Calculated properties

compound, symmetry, functional, result
monoclinic ZnHg2S3, No. 5, PET-OMat-S (machine-learned potential), cell volume V (12 atoms) 306.5 Å³
cubic Hf3Ag4S8, No. 212, r²SCAN, volume of the conventional unit cell 1278 Å³; number of formula units Z 4
ScTiS, P4/nmm, GGA-PBEsol, cell volume (6 atoms) 104.3 Å³
orthorhombic Ta2LiNaO6, No. 25, SevenNet-0+D3(BJ) (machine-learned potential), unit cell volume 124.8 Å³; number of atoms in the cell 10
MgHfRh4Zn2, I4mm, MACE-MPA-0 (machine-learned potential), unit cell volume (32 atoms) 477.1 Å³
orthorhombic NiTa4, No. 69, r²SCAN, unit cell volume (Z = 4) 331.6 Å³; volume per atom 16.58 Å³
Ca3(BO3)As, R-3c, r²SCAN, "volume of the conventional unit cell (hexagonal axes, 48 atoms) 766.6 Å³"
tetragonal CrErO4, No. 88, MACE-MPA-0 (machine-learned potential), unit-cell volume (Z = 4) 283.3 Å³
t-HfO2, -, GGA-PBEsol, cell volume (6 atoms) 64.74 Å³
monoclinic Bi4Ca4O8IBr3, No. 8, MACE-MPA-0 (machine-learned potential), cell volume V (40 atoms) 853.2 Å³
tetragonal NaInSe, No. 123, DFT-LDA, volume of the unit cell (Z = 1) 87.07 Å³
CeN, Fm-3m, r²SCAN, unit-cell volume 131.1 Å³; number of formula units Z 4; volume per atom 16.39 Å³
tetragonal Al4P2BiAs, No. 82, MS-PBEl, conventional cell volume 382.1 Å³; number of atoms in the cell 16
monoclinic Ge6Si5C3, No. 8, GGA-PBEsol, cell volume 465.7 Å³; number of formula units Z 2
WOBr4, I4/m, r2SCAN+rVV10, cell volume V 311.3 Å³; number of atoms in the cell 12; volume per atom 25.94 Å³
monoclinic Al3GaPAs3, No. 8, GGA-PBE, conventional cell volume 366.0 Å³; number of formula units Z 2
rhombohedral Ga4NiRu2Y, No. 166, HSE03, unit cell volume (hexagonal axes) 380.5 Å³; number of formula units Z 3
monoclinic SnOF2, No. 15, r2SCAN+rVV10, unit cell volume (Z = 4) 210.1 Å³; volume per atom 13.13 Å³
monoclinic GeSiO4, No. 5, GGA-PBEsol, unit cell volume (24 atoms) 378.5 Å³
orthorhombic Br, No. 64, PET-OMAD-S+D3(BJ) (machine-learned potential), unit-cell volume 220.8 Å³; number of atoms in the cell 8
monoclinic PtPBr2, No. 8, r2SCAN+rVV10, conventional cell volume (8 atoms) 187.4 Å³; volume per atom 23.43 Å³
orthorhombic FeVP, No. 62, r²SCAN, unit-cell volume (12 atoms) 135.1 Å³; volume per atom 11.26 Å³
orthorhombic MgCaSi, No. 62, DFT-LDA, volume of the unit cell (12 atoms) 258.7 Å³; volume per atom 21.56 Å³
hexagonal AuMgSb, No. 186, GGA-PBEsol, unit-cell volume 133.5 Å³; number of atoms in the cell 6; volume per atom 22.25 Å³
monoclinic CdN2F2, No. 12, r2SCAN+D3(BJ), unit cell volume (10 atoms) 158.5 Å³
Hf3Ti2N4Cl2, P-3m1, GGA-PBE, unit cell volume 156.9 Å³; number of formula units Z 1; volume per atom 14.26 Å³
SrPt2InSn, P4/nmm, r²SCAN, volume of the unit cell (10 atoms) 232.5 Å³
InSb, R-3m, PET-MAD-S 1.6 (machine-learned potential), cell volume V (hexagonal axes) 168.5 Å³; number of atoms in the cell 6
NaSrIrH6, P3m1, r²SCAN, cell volume V (Z = 1) 101.7 Å³
tetragonal NbAcO4, No. 88, r²SCAN, unit-cell volume 367.2 Å³; number of atoms in the cell 24
SmAu2In, Fm-3m, r²SCAN, unit cell volume (16 atoms) 346.9 Å³
monoclinic Ga3Tl3SSe5, No. 8, r2SCAN+D3(BJ), unit-cell volume (Z = 2) 656.1 Å³